formula; space group; case; method; remark; result; experiment
β-GaO(OH); Pmn21; -; r²SCAN; -; "absolute value of eQV_zz/h at the hydrogen nucleus 0.154 MHz; max. NQR freq. (H) 0.119 MHz"; -
Sr2CrPaS6; P21/c; at 600 K; r²SCAN; -; "frequency at which the normalised accumulated lattice thermal conductivity for 100 nm crystallites reaches 50% 46 cm-1; frequency at which the normalised accumulated lattice thermal conductivity for 100 nm crystallites reaches 90% 113 cm-1"; -
gamma-tantalum oxide nitride; -; Nd_Ta, lattice site 4i, frac. coords [0.1, 0, 0.21]; HSE; "further charges may be stable; 4f levels left out"; "transition level ε(1+/0) measured from the VBM 1.01 eV; transition level ε(1+/0) measured down from the CBM 2.36 eV; transition level ε(0/2-) measured from the VBM 1.60 eV; transition level ε(0/2-) measured down from the CBM 1.78 eV"; -
Tl3VS4; I-43m; -; HSE; -; "high-frequency dielectric constant ε∞ 7.13; RI 2.67; birefringence 0.000; reflectivity below the band gap 0.207; electronic polarizability 33.8 Å³ per formula unit"; -
TlSbP2Se6; P2_1, No. 4; V_Se, 2a (0.09, 0.7, 0.23); r²SCAN+rVV10 with HSE06 band edges; further charges may be stable; free-to-bound emission linewidth at room temperature (electron capture in charge state +1) 0.39 eV; -
amorphous germanium-tellurium-selenium (31 at.% Ge, 16 at.% Te and 53 at.% Se); -; -; r²SCAN with HSE06's shift; a learned potential made the glass; n (λ = 1550 nm) 2.852; -
CoTh2; C2/m, No. 12; -; r²SCAN; -; "Th 6d electron count per atom (filled states) 2.9; mean energy of the filled thorium 6d states measured from the Fermi level -1.92 eV; Th 5f electron count per atom (filled states) 0.5; mean energy of the filled thorium 5f states measured from the Fermi level -1.28 eV; Co 3d electron count per atom (filled states) 7.9; mean energy of the filled cobalt 3d states measured from the Fermi level -1.86 eV"; -
CuScLu2O6; P-1, No. 2; -; HSE; -; "photon energy at which the absorption coefficient reaches 10 μm⁻¹ 2.723 eV; 589 nm reflectivity 18.95 %; 589 nm refractive index 2.542; extinction coefficient at 589 nm 0.003; 193 nm refractive index 1.978; extinction coefficient at 193 nm 0.428"; -
Cu2ZnGeS4 (CZGeS); Ama2, No. 40; -3% (001) biaxial strain; r²SCAN; -; average volume per atom 18.1 Å^3/atom; -
Au4Er; I4/m, No. 87; -; r²SCAN; -; enthalpy of formation -0.66 eV per atom; -
Bi2SbSe3; P-3m1; -; r²SCAN+rVV10; -; DOS(EF) (with SOC) 0.10 per eV per atom; -
BaCu2Sn2; P4/nmm; -; r²SCAN; -; "volume-specific absorption cross-section σ_abs/V of a small sphere in H₂O (400–700 nm) 22 μm²/μm³; volume-specific absorption cross-section σ_abs/V of a small sphere in H₂O (700–1350 nm) 7.0 μm²/μm³"; -
Ga5As3S3; Pmm2, No. 25; C_As, 1c position, (x, y, z) = (0.5, 0, 0.26); HSE; -; "transition level ε(0/1-) measured from the VBM 0.03 eV; transition level ε(0/1-) measured down from the CBM 1.68 eV"; -
Ag2SiSe3; Cc, No. 9; -; full matrix elements in PBEsol, on HSE06's bands; -; full-matrix-element electron mobility 340 cm²/(V s); -
Sn4PdRhCa2; Amm2, No. 38; -; r²SCAN; -; "perceptual lightness L* 75; CIE a* 1; colour coordinate b* 1; C* value in CIELAB color space 1"; -
zircon-type hafnium(IV) silicate; -; Al_i; r²SCAN with HSE06 band edges; -; transition level ε(3+/1+) measured down from the CBM 2.40 eV; -
AuCo2Te4; Fd-3m, No. 227; -; r²SCAN; -; "Co 3d electron count per atom (filled states) 8.0; mean energy of the filled cobalt 3d states measured from the Fermi level -1.70 eV; Au 5d electron count per atom (filled states) 9.7; mean energy of the filled gold 5d states measured from the Fermi level -4.63 eV; Te 5s electron count per atom (filled states) 1.8; mean energy of the filled tellurium 5s states measured from the Fermi level -11.84 eV"; -
Sn2SiS4; P21/c; -; HSE; -; "calculated direct band gap 2.70 eV; calculated SOC-corrected band gap 2.55 eV; calculated Eg^dir (with SOC) 2.67 eV"; band gap 2.0 eV (monoclinic)
Y2CBr2; P-3m1; -; HSE; -; calculated 1L band gap 1.61 eV; -
Mn3Ir; P63/mmc; (0001) surface; r²SCAN; -; surface formation energy 1.76 J/m²; -
Fe5CrC3; P2/m, No. 10; -; GGA-PBEsol; -; net spin moment 0.91 μ_B/atom; -
RbAuSe2O8; C2/m, No. 12; -; r²SCAN + spin-orbit coupling; The holes are so heavy that they may hop rather than move in bands, which the calculation assumes; "ratio of electrical conductivity to relaxation time along the highest-conductivity axis at 900 K without doping 0.00038 ×10¹⁸ per Ω m s; electrical conductivity divided by relaxation time (undoped, second-best conducting axis, 900 K) 5.7e-06 ×10¹⁸ per Ω m s; smallest eigenvalue of the σ/τ tensor at zero doping and 900 K 1.4e-06 ×10¹⁸ per Ω m s"; -
GaMnGe; P4/nmm, No. 129; -2.4% axial strain along [100] at fixed cross-section; r²SCAN; -; "electronic density of states near the Fermi level (within about 0.2 eV) 0.495 states/eV per atom; spin polarization ratio near the Fermi energy -12.40 %; maximum site-projected spin moment 3.171 Bohr magnetons; uniaxial normal stress (compression negative) -2.227 GPa"; unstrained GaMnGe (Cu2Sb type, P4/nmm): ordered moment 1.66 μB (for Mn, M(I) site)
PdTl2Rb2O6; C2/m, No. 12; 600 K; r²SCAN; -; "lattice contribution to the thermal conductivity parallel to a 1.8 W/mK; κph ∥ b 1.6 W/mK; lattice thermal conductivity along the c axis 1.0 W/mK"; -
B7Se3; C2/m, No. 12; -; HSE; -; calculated band gap Eg 0.50 eV; -
Cr2SiO4 (chromous orthosilicate); Fddd, No. 70; -; r²SCANh; -; "largest atom-resolved magnetic moment 2.98 Bohr magnetons; net magnetization 0.00 T; energy change from FM to the most stable non-FM ordering -167 meV per magnetic atom"; -
IrZrHf2N; Cmcm, No. 63; -; r²SCAN; metallic, and in good metals electrons carry most of the heat; "bulk modulus divided by modulus of rigidity 2.11; longitudinal acoustic velocity 4.90 km/s; transverse speed of sound 2.64 km/s; mean sound velocity vm 2.95 km/s; characteristic Debye temperature Θ 345 K; κL,min 0.87 W/mK"; -
AgCa2Sb; Fm-3m, No. 225; -; PET-MAD-S 1.6 (machine-learned potential); -; lowest zone-centre optic mode frequency (negative when imaginary) 65.58 cm-1; -
FeNiNaF6; P-31c, No. 163; -; r²SCAN+U shifted to the HSE06 gap; -; "RI (long-wavelength limit) 1.50; high-frequency dielectric constant ε∞ 2.24; 589 nm refractive index 1.51; optical anisotropy Δn in the long-wavelength limit 0.040; birefringence Δn at 589 nm 0.044; constringence 42"; -
Na2GeMoN4; I-4; -; GGA-PBEsol; -; "lowest zone-centre optic mode frequency (negative when imaginary) 127.4 cm-1; ⟨ε∞⟩ 5.650; orientationally averaged refractive index in the long-wavelength limit 2.377"; -
Ni2BaGe2; Cmcm, No. 63; -; r²SCAN; -; "Ba 5d partial density of states at the Fermi level per eV per Ba atom 0.19; Ni 3d partial density of states at the Fermi level per eV per Ni atom 0.39; Ge 4s partial density of states at the Fermi level per eV per Ge atom 0.033; Ge 4p partial density of states at the Fermi level per eV per Ge atom 0.23"; -
RuCeSi2; P2_1/m, No. 11; -; r²SCAN; -; enthalpy of formation -0.88 eV per atom; -